## Pr2OS2 in P2_1/c, monoclinic
the Bethe-Salpeter equation (on r2SCAN's bands, from G0W0's gap) results
remark: 4f levels left out
computed optical gap (first bright exciton, based on the G₀W₀ band gap): 3.58 eV